LaHfPt in P4/nmm | r2SCAN | volume-specific absorption cross-section σ_abs/V of a small sphere in H₂O (400–700 nm): 17 μm²/μm³ | volume-specific absorption cross-section σ_abs/V of a small sphere in H₂O (700–1350 nm): 6.4 μm²/μm³
SrRhSi2 in R-3m | r2SCAN | volume-specific absorption cross-section σ_abs/V of a small sphere in H₂O (400–700 nm): 24 μm²/μm³ | volume-specific absorption cross-section σ_abs/V of a small sphere in H₂O (700–1350 nm): 11 μm²/μm³
Co3Pt in Cmmm | r2SCAN | volume-specific absorption cross-section σ_abs/V of a small sphere in H₂O (400–700 nm): 12 μm²/μm³ | volume-specific absorption cross-section σ_abs/V of a small sphere in H₂O (700–1350 nm): 3.8 μm²/μm³
RhCuZnIn in F-43m | r2SCAN | volume-specific absorption cross-section σ_abs/V of a small sphere in H₂O (400–700 nm): 29 μm²/μm³ | volume-specific absorption cross-section σ_abs/V of a small sphere in H₂O (700–1350 nm): 5.2 μm²/μm³
SrMg2Si in P4/nmm | r2SCAN | volume-specific absorption cross-section σ_abs/V of a small sphere in H₂O (400–700 nm): 13 μm²/μm³ | volume-specific absorption cross-section σ_abs/V of a small sphere in H₂O (700–1350 nm): 6.8 μm²/μm³
HfCu2Zn3 in P6/mmm | r2SCAN | volume-specific absorption cross-section σ_abs/V of a small sphere in H₂O (400–700 nm): 20 μm²/μm³ | volume-specific absorption cross-section σ_abs/V of a small sphere in H₂O (700–1350 nm): 5.0 μm²/μm³
Ba2PdAu4Ge3 in P-4m2 | r2SCAN | volume-specific absorption cross-section σ_abs/V of a small sphere in H₂O (400–700 nm): 20 μm²/μm³ | volume-specific absorption cross-section σ_abs/V of a small sphere in H₂O (700–1350 nm): 8.3 μm²/μm³
Ag3Sn in Fm-3m | r2SCAN | volume-specific absorption cross-section σ_abs/V of a small sphere in H₂O (400–700 nm): 12 μm²/μm³ | volume-specific absorption cross-section σ_abs/V of a small sphere in H₂O (700–1350 nm): 5.7 μm²/μm³